DFT results

Formula & Symmetry & Method & Result \\
\hline
CdS (cadmium sulfide) & #160 & hybrid DFT (HSE06) & cell volume (hexagonal axes) 460.1 Å³; number of formula units Z 9; volume per atom 25.56 Å³ \\
IrGa & P63/mmc & r2SCAN+rVV10 & cell volume V (4 atoms) 62.99 Å³; volume per atom 15.75 Å³ \\
MnHfTaO$_{6}$ (manganese hafnium tantalum oxide) & #43 & DFT (PBE) & unit cell volume 947.5 Å³; number of atoms in the cell 72 \\
Sc$_{10}$Sb$_{3}$As$_{5}$Se$_{2}$ & #6 & DFT (r2SCAN) & cell volume 439.7 Å³; number of formula units Z 1 \\
Sr$_{2}$SiB$_{2}$O$_{7}$ & #113 & DFT (r2SCAN) & unit cell volume (Z = 2) 267.1 Å³; volume per atom 11.13 Å³ \\
Ga2SbAs & P3m1 & DFT (PBE) & unit cell volume 107.5 Å³; number of formula units Z 1; volume per atom 26.87 Å³ \\
CsLiSO$_{4}$ & #62 & r2SCAN+D3 & volume of the conventional unit cell (28 atoms) 441.3 Å³ \\
C$_{5}$H$_{5}$Cl$_{3}$Ti & #11 & HSE06+D3(BJ) & unit cell volume 391.3 Å³; number of atoms in the cell 28; volume per atom 13.98 Å³ \\
Ba$_{2}$ZrTe$_{4}$ (barium zirconium telluride) & #139 & DFT (PBEsol) & unit cell volume 523.7 Å³; number of formula units Z 2 \\
FeCoPtNi5 & P4/mmm & PET-OMat-S (machine-learned potential) & unit cell volume (8 atoms) 92.67 Å³ \\
GeSiN$_{2}$O & #8 & DFT (PBE) & volume of the unit cell 262.2 Å³; number of atoms in the cell 20 \\
LaAlO$_{3}$ (lanthanum aluminum oxide) & #148 & DFT (r2SCAN) & unit cell volume (hexagonal axes, Z = 6) 374.1 Å³ \\
Fe$_{2}$GeS$_{4}$ & #82 & r2SCANh & unit cell volume (Z = 2) 293.0 Å³; volume per atom 20.93 Å³ \\
CuBiOTe & #129 & DFT (PBE) & conventional cell volume 160.5 Å³; number of atoms in the cell 8 \\
TbTe (terbium telluride) & #225 & DFT (r2SCAN) & unit cell volume (8 atoms) 234.7 Å³; volume per atom 29.34 Å³ \\
L10 AuCu & #123 & MACE-MPA-0 (machine-learned potential) & unit cell volume (Z = 1) 30.21 Å³; volume per atom 15.11 Å³ \\
AgCu$_{5}$Sn$_{6}$ intermetallic & #164 & AM05 & cell volume (Z = 1) 227.4 Å³ \\
Sn2GeSi & P3m1 & DFT (PBEsol) & unit cell volume 110.4 Å³; number of atoms in the cell 4; volume per atom 27.59 Å³ \\
Mn$_{5}$ZnN$_{2}$ (manganese zinc nitride) & #65 & DFT (r2SCAN) & unit cell volume 191.4 Å³; number of atoms in the cell 16 \\
Sc$_{9}$NiPd$_{2}$ intermetallic & #71 & PET-OMat-S (machine-learned potential) & unit cell volume 500.5 Å³; number of formula units Z 2 \\
PmIr$_{3}$Si$_{2}$ (promethium iridium silicide) & #74 & DFT (r2SCAN) & unit cell volume 390.2 Å³; number of atoms in the cell 24 \\
ScPdCu intermetallic & #63 & r2SCAN+D3(BJ)-ATM & cell volume 193.3 Å³; number of atoms in the cell 12 \\
Hf$_{5}$Rh$_{3}$ intermetallic & #193 & DFT (r2SCAN) & unit cell volume (16 atoms) 299.0 Å³ \\
Y5Si3B & P63/mcm & DFT (r2SCAN) & unit-cell volume 404.7 Å³; number of atoms in the cell 18; volume per atom 22.48 Å³ \\
Sr7Ni5Ga2O20 & C2 & DFT (r2SCAN) & cell volume V (Z = 2) 822.1 Å³ \\
Cs$_{2}$CuBiBr$_{6}$ (cesium copper bismuth bromide) & #225 & DFT (PBEsol) & volume of the unit cell 1302 Å³; number of atoms in the cell 40 \\
Ti2MoTc3 & P4/mmm & DFT (r2SCAN) & unit cell volume (6 atoms) 89.04 Å³; volume per atom 14.84 Å³ \\
Cu$_{2}$NiO$_{4}$ (copper nickel oxide) & #15 & r2SCAN+U & unit-cell volume 271.6 Å³; number of formula units Z 4 \\
In6Sn & R-3 & DFT (r2SCAN) & unit cell volume (hexagonal axes, Z = 3) 565.1 Å³; volume per atom 26.91 Å³ \\
Pb$_{3}$SnSTe$_{3}$ & #160 & PBE0 & unit cell volume (hexagonal axes, Z = 3) 768.7 Å³ \\
LiCuO$_{2}$ (lithium copper oxide) & #12 & PET-OMAD-S+D3(BJ) (machine-learned potential) & unit cell volume (Z = 2) 70.60 Å³ \\
K$_{2}$SnWO$_{6}$ (potassium tin tungsten oxide) & #225 & DFT (r2SCAN) & unit cell volume (Z = 4) 508.4 Å³ \\